DFT (PBEsol) gives MgBi$_{2}$TiS$_{6}$ (space group R3) a conventional cell volume (hexagonal axes) of 663.9 Å³ and a number of atoms in the cell of 30.
r²SCAN+rVV10 gives CoSe$_{2}$Cl$_{2}$ (space group P2/m) a conventional cell volume of 107.4 Å³ and a number of atoms in the cell of 5.
revTPSS gives Pt$_{6}$PbAl (space group P4/mmm) a conventional cell volume of 125.3 Å³ and a number of formula units Z of 1.
r²SCAN+D4 gives PtTe (space group R-3m) a conventional cell volume (hexagonal axes, Z = 6) of 292.9 Å³ and a volume per atom of 24.41 Å³.
SevenNet-0 (machine-learned potential) gives In$_{5}$C$_{3}$P (space group P6$_{3}$mc) a conventional cell volume (18 atoms) of 334.0 Å³.
r²SCAN+rVV10 gives CaMg$_{4}$Zn$_{2}$ (space group P4$_{2}$/mnm) a conventional cell volume of 309.5 Å³ and a number of formula units Z of 2.
AM05 gives GaSb$_{4}$P$_{2}$As$_{3}$ (space group I-4m2) a conventional cell volume (Z = 2) of 547.9 Å³ and a volume per atom of 27.40 Å³.
PBE0 gives Lu2O3 (space group Amm2) a conventional cell volume of 163.1 Å³ and a number of atoms in the cell of 10.
DFT (PBE) gives gallium(III) sulfide (space group R-3c) a conventional cell volume (hexagonal axes, 30 atoms) of 561.7 Å³ and a volume per atom of 18.72 Å³.
PET-OMAD-S (machine-learned potential) predicts that Al4PAs2Sb (space group P-42m) has a conventional cell volume of 189.5 Å³, a number of formula units Z of 1 and a volume per atom of 23.68 Å³.
DFT (PBE) gives Ge$_{2}$SeTe (space group R-3m) a conventional cell volume (hexagonal axes) of 298.4 Å³, a number of formula units Z of 3 and a volume per atom of 24.87 Å³.
DFT (PBE) gives Ta$_{3}$ReB$_{4}$ (space group Immm) a conventional cell volume (16 atoms) of 189.0 Å³ and a volume per atom of 11.81 Å³.